Calculated properties

compound	symmetry	theory	result
NbSn₃N	Pm3̄m	PBEsol+DMFT	Sommerfeld coefficient 8.580 mJ/(mol K²)
Ru₄Sc₅Ge	P4/mmm	r2SCAN meta-GGA	convex hull distance ΔE_hull 25 meV atom⁻¹; cohesive energy Ec 5.57 eV per atom; D(EF) 0.51 per eV per atom; γ_band 11.9 mJ/(mol K²); mass density 6.97 g/cm3
HfNH	F4̄3m	r2SCAN meta-GGA	entropy of lattice vibrations at 50 K 3.9 J/(mol K); entropy of lattice vibrations at 100 K 13.8 J/(mol K); entropy of lattice vibrations at 200 K 31.5 J/(mol K); entropy of lattice vibrations at 298 K 46.5 J/(mol K); entropy of lattice vibrations at 600 K 82.2 J/(mol K); entropy of lattice vibrations at 1000 K 115.2 J/(mol K)
PaCrSr₂S₆	P2₁/c	r2SCAN meta-GGA	constant-volume heat capacity at 50 K 66 J/(mol K); constant-volume heat capacity at 100 K 146 J/(mol K); constant-volume heat capacity at 200 K 211 J/(mol K); constant-volume heat capacity at 298 K 230 J/(mol K); constant-volume heat capacity at 600 K 244 J/(mol K); constant-volume heat capacity at 1000 K 248 J/(mol K)
In₄NiMg	Cmcm	r2SCAN meta-GGA	convex hull distance ΔE_hull 46 meV atom⁻¹; cohesive energy Ec 2.77 eV per atom; D(EF) 0.34 per eV per atom; γ_band 4.86 mJ/(mol K²); mass density 6.98 g/cm3
Ga₄Ge₃	C2/m	PET-MAD, harmonic, on a structure that the potential relaxed and DFT didn't	edge ratio ν_high/ν_low of the lowest-lying vibrational band gap predicted by an ML potential (1 for a gapless spectrum) 1; zero-point vibrational energy (ZPVE) from a machine-learning interatomic potential 28.7 meV atom⁻¹; vibrational entropy at 298 K from a machine-learning potential 258.3 J/(mol K)
Ti₂Hf₂CN₂	Imm2	PBEsol+DMFT	Sommerfeld coefficient 11.221 mJ/(mol K²)
SrCrF4	I4/mcm	r2SCAN+U	constant-volume heat capacity at 50 K 28.8 J/(mol K); constant-volume heat capacity at 100 K 70.2 J/(mol K); constant-volume heat capacity at 200 K 114.0 J/(mol K); constant-volume heat capacity at 298 K 130.8 J/(mol K); constant-volume heat capacity at 600 K 144.6 J/(mol K); constant-volume heat capacity at 1000 K 147.6 J/(mol K)